Calculated properties

La2Si2O7 (space group P1), Fe_La center, 1a (0.06, 0.53, 0.48); r²SCAN with HSE06 band edges (remark: further charges may be stable); unpaired electrons (charge +1) 4; unpaired electrons (charge 0) 5; unpaired electrons (charge -1) 4; unpaired electrons (charge -2) 3
InScSe2 (space group R-3m); r²SCAN+rVV10; mean phonon frequency (Sc) 193 cm-1; mean phonon frequency (In) 50 cm-1; mean phonon frequency (Se) 128 cm-1
rhombohedral GeTe; the RPA on formation and cohesion (on r²SCAN's orbitals); cohesive energy by the RPA 3.04 eV per atom; vs lab value: cohesive energy = 589 kJ/mol (heats of formation)
Ga2Co (space group I4/mmm); r2SCAN; electrons per atom (filled shells, Co 3d) 8.0; band centre from the Fermi level (filled shells, Co 3d) -1.69 eV; electrons per atom (filled shells, Ga 4s) 1.1; band centre from the Fermi level (filled shells, Ga 4s) -6.61 eV; electrons per atom (filled shells, Ga 4p) 2.1; band centre from the Fermi level (filled shells, Ga 4p) -3.70 eV
Pt3Ru5 (space group P-6m2); PBEsol; lowest optical phonon at the zone centre (negative if imaginary) 28.52 cm⁻¹; resistivity from phonons at 300 K (in the basal plane) 11.12 μΩ cm; resistivity from phonons at 300 K (along c) 29.17 μΩ cm; electron-phonon coupling constant λ 0.521; electrons' mean free path at 300 K 4.778 nm
Ag2SiSTe2 (space group Cmc21); SCAN (remark: doubtful: it includes the strain energy of another functional's geometry); energy of formation -0.15 eV/atom
La2SnO2S3 (space group Pnma); r2SCAN; highest phonon frequency 519 cm-1; mean phonon frequency 223 cm-1; Debye temperature of the mean phonon frequency 428 K; widest phonon gap 48 cm-1; zero point energy 41.5 meV/atom; isochoric specific heat at 298 K 0.338 J/(g K)
RhCuTe4 (space group P2/m); r²SCAN+rVV10; volume 24.9 Å³/atom
Dy2HfS5 (space group Pnma), at 300 K; r2SCAN; lattice thermal conductivity within one 100 nm grain (a) 1.6 W/(m K); lattice thermal conductivity within one 100 nm grain (b) 2.3 W/(m K); lattice thermal conductivity within one 100 nm grain (c) 2.3 W/(m K)
LaMgNiIn3 (space group Pmma); r2SCAN; reflectance (450 nm) 56 %; reflectance (550 nm) 60 %; reflectance (633 nm) 65 %; reflectance (650 nm) 65 %
CoSmSi (space group P4/nmm); PBEsol; volume 17.7 Å³/atom
Ba3Sr2Cl10 (space group R-3m); r²SCAN + spin-orbit coupling; valence spin splitting 0.00 meV; valence spin splitting coefficient α 0.00 eV Å; conduction spin splitting 0.00 meV; conduction spin splitting coefficient α 0.00 eV Å
La5Sb4I (space group Immm), (011) surface; r²SCAN+rVV10; work function 3.04 eV
PuTiO5 (space group C2/m); r²SCAN+U; sizes of spin moments (with spin-orbit coupling, Pu) 1.65 μB
corundum-type Rh2O3, temperature: 300 K; r2SCAN; frequency below which heat is carried (50%) 102 cm-1; frequency below which heat is carried (90%) 224 cm-1
CsTlFe2I8 (space group P-3); r²SCAN+U+rVV10 shifted to the HSE06 gap; computed onset above band gap 0.09 eV; onset of direct absorption at 10 per μm 2.13 eV; direct absorption at 589 nm 7.5 per μm; efficiency of an ideal solar cell 0.5 μm thick by direct absorption 20.6 %